Computed values

Formula; Symmetry; Method; Result
NiBSi9C9; P3m1, #156; PBE; "cell volume V 214.4 Å³; number of formula units Z 1"
TaNbSe5; I4mm, #107; SevenNet-0 (machine-learned potential); cell volume V (Z = 2) 570.3 Å³
PtNiSi2; Pmn21; PET-OMAD-S (machine-learned potential); cell volume V (Z = 2) 107.5 Å³
Sn2PtS6; C2/m, #12; rev-vdW-DF2; cell volume V (Z = 2) 387.6 Å³
Rb2LiWBr6; R3m, #160; r²SCAN; "cell volume V (hexagonal axes) 1870 Å³; number of atoms in the cell 60"
bcc Mo; -; SCAN; "cell volume V 31.08 Å³; number of atoms in the cell 2; volume per atom 15.54 Å³"
Pt2CuHg2; I4/mmm, #139; r²SCAN; "cell volume V 170.1 Å³; number of atoms in the cell 10"
La2AuCu; Pm; r2SCAN+D3(BJ)-ATM+SOC; "cell volume V 104.3 Å³; number of atoms in the cell 4"
RuRh; P2/m; PET-OMAD-S (machine-learned potential); cell volume V (Z = 4) 107.0 Å³
CsInSe2; I-4m2, #119; r²SCAN; "cell volume V 266.7 Å³; number of formula units Z 2; volume per atom 33.33 Å³"
Ca3La6BC2Sn3; C2/m, #12; r²SCAN; "cell volume V 837.1 Å³; number of formula units Z 2; volume per atom 27.90 Å³"
LuAg3Cl6; R-3, #148; r2SCAN+rVV10; "cell volume V (hexagonal axes) 721.2 Å³; number of atoms in the cell 30"
Rb2MgNiCl6; P-3m1, #164; r2SCAN+rVV10; "cell volume V (Z = 2) 482.2 Å³; volume per atom 24.11 Å³"
delafossite AuAlO2; R-3m, #166; SevenNet-0 (machine-learned potential); "cell volume V (hexagonal axes, 12 atoms) 138.3 Å³; volume per atom 11.52 Å³"
BaSrLa2Cu2S6; Amm2, #38; r²SCAN; "cell volume V 588.3 Å³; number of formula units Z 2"
Ta2CoNi4; C2/m, #12; r²SCAN; "cell volume V 174.0 Å³; number of atoms in the cell 14"